First-principles data

PBEsol run on CsYCdN2 in P222 finished: volume of the conventional unit cell (10 atoms) = 251.1 Å³
r2SCAN run on Ca2SiB2O7 in P-421m finished: volume of the conventional unit cell (Z = 2) = 242.4 Å³
SevenNet-0 (machine-learned potential) run on monoclinic Cs2KInCl4 in Cm, #8 finished: volume of the conventional unit cell (16 atoms) = 626.8 Å³, volume per atom = 39.17 Å³
MACE-MPA-0 (machine-learned potential) run on tetragonal NaLaTi2O6 in P4/mmm, #123 finished: volume of the conventional unit cell = 119.6 Å³, number of formula units Z = 1, volume per atom = 11.96 Å³
r2SCAN run on KPb2 in P63/mmc finished: volume of the conventional unit cell = 423.0 Å³, number of atoms in the cell = 12, volume per atom = 35.25 Å³
PET-OMAD-S (machine-learned potential) run on orthorhombic TiPtSi2 in Pmn21, #31 finished: volume of the conventional unit cell (Z = 2) = 112.8 Å³, volume per atom = 14.10 Å³
r2SCAN run on BaPd4BiP2 in P4/mmm finished: volume of the conventional unit cell (8 atoms) = 171.3 Å³
SevenNet-0 (machine-learned potential) run on Ba2InSnP in P21/m finished: volume of the conventional unit cell = 346.6 Å³, number of atoms in the cell = 10, volume per atom = 34.66 Å³
r2SCAN run on hexagonal ZrAuAg4 in P6/mmm, #191 finished: volume of the conventional unit cell = 109.1 Å³, number of formula units Z = 1
PET-OMat-S (machine-learned potential) run on VGaGe in P3112 finished: volume of the conventional unit cell (Z = 3) = 134.7 Å³
MACE-MPA-0 (machine-learned potential) run on tetragonal UPd2Ge2 in I4/mmm, #139 finished: volume of the conventional unit cell (10 atoms) = 184.1 Å³
PBEsol run on hexagonal Hf2S in P63/mmc, #194 finished: volume of the conventional unit cell = 113.1 Å³, number of formula units Z = 2, volume per atom = 18.85 Å³
r2SCAN+D3(BJ) run on monoclinic ZrSnPtSe3Te3 in Cm, #8 finished: volume of the conventional unit cell = 965.6 Å³, number of atoms in the cell = 36
r2SCAN run on tetragonal Ti5CrFe4 in P4/mmm, #123 finished: volume of the conventional unit cell = 130.3 Å³, number of atoms in the cell = 10
r2SCAN+D3(BJ) run on hexagonal WSeTe in P63mc, #186 finished: volume of the conventional unit cell = 137.0 Å³, number of atoms in the cell = 6
r2SCANh run on La2TeO6 in P321 finished: volume of the conventional unit cell = 417.1 Å³, number of atoms in the cell = 27, volume per atom = 15.45 Å³